Computed values

Formula  Space group  Case  Functional  μp at 300 K from AMSET [cm²/Vs]  Hole mobility μh at 300 K along the second-highest-mobility axis (AMSET) [cm²/Vs]  Fröhlich scattering fraction for holes in the impurity-free crystal at 300 K [%]  Hole POP scattering rate at 300 K (undoped crystal) [per ps]  μp from AMSET at 300 K and 10¹⁹ holes/cm³ [cm²/Vs]  AMSET-predicted p-type electrical conductivity at a carrier density of 10¹⁹ cm⁻³ and T = 300 K [S/cm]
BaTlBi  P3m1  temperature: 300, bands: hse06, carriers: holes, doping: 19  AMSET without the carriers' screening of phonons (r2SCAN's bands fitted to HSE06's, with spin-orbit coupling)  849  1115  81  14.7  585  939